Computed values

[MACE-MPA-0 (machine-learned potential)] MgNiPBr [Pmm2, No. 25] (remark: doubtful: it relaxed to a cell whose proportions differ from the given one's by over 8%): atomic volume = 22.7 Å³/atom
[r²SCAN] Cs2GeBrCl3 [Aem2, No. 39]: atomic volume = 36.9 Å³/atom